First-principles data

Al$_5$Cu$_4$Sr$_2$ (space group Fmmm, no. 69) by r2SCAN meta-GGA → unit cell volume 836.4 Å³, number of formula units Z 4
ZrTiO4 (space group I41md) by DFT (PBEsol) → unit cell volume (24 atoms) 276.1 Å³
Zn$_9$CuO$_{10}$ (space group P1, no. 1) by r2SCAN meta-GGA → unit cell volume 235.2 Å³, number of atoms in the cell 20, volume per atom 11.76 Å³
Ni$_2$Mn$_5$Cr$_5$O$_{16}$ (space group Cm, no. 8) by PBE+U → unit cell volume (Z = 2) 627.8 Å³, volume per atom 11.21 Å³
SrBaTe$_2$ (space group R$\bar{3}$m, no. 166) by r2SCAN meta-GGA → unit cell volume (hexagonal axes) 489.5 Å³, number of formula units Z 3
In$_2$Au$_4$Sr (space group I4/mmm, no. 139) by HSE06 hybrid DFT → unit cell volume 301.9 Å³, number of formula units Z 2, volume per atom 21.57 Å³
InAg$_3$Au$_2$ (space group P$\bar{6}$m2, no. 187) by DFT-LDA → unit cell volume 103.5 Å³, number of atoms in the cell 6
MgCd3Si4P8 (space group P1) by HSEsol → unit cell volume 332.3 Å³, number of atoms in the cell 16
Au$_2$Ta (space group P2$_1$/m, no. 11) by DFT (PBEsol) → unit cell volume 101.9 Å³, number of formula units Z 2, volume per atom 16.99 Å³
ZnCdMg$_2$Te$_4$ (space group R3m, no. 160) by DFT (PBEsol) → unit cell volume (hexagonal axes) 608.0 Å³, number of atoms in the cell 24
USr$_3$O$_6$ (space group R3, no. 146) by r2SCAN meta-GGA → unit cell volume (hexagonal axes) 498.9 Å³, number of formula units Z 3, volume per atom 16.63 Å³
GaBNP (space group P3m1, no. 156) by PBE+D4 → unit cell volume 47.06 Å³, number of atoms in the cell 4, volume per atom 11.77 Å³